Compound, Symmetry, Theory, Remark, Result
MgSc2Nb4S3, I4/mmm, r²SCAN+rVV10, -, net magnetic moment 0.00 μB per formula unit
Sc12Hf6Ti6C17, P-3m1, r²SCAN, the magnetic order is undecided, magnetic moment per formula unit 1.80 μB
CsLi3O2, C2/m, r²SCAN, -, net moment per formula unit 0.00 μB
Mn2NiIn3, P4/mmm, SOGGA, another spin order may be lower, magnetic moment 5.91 μB/formula unit
Cs2CdCrS4, Fddd, r²SCAN+rVV10, -, total magnetic moment per formula unit 0.00 μB
CsK3Fe4Si4O16, P21, r²SCAN+U+rVV10, -, magnetic moment per formula unit 0.00 μB
ZnHf3N2, P63/mmc, r²SCAN, -, net moment 0.00 μB/formula unit
CsSiCl2F3, R3, r²SCAN+rVV10, -, magnetic moment 0.00 μB/formula unit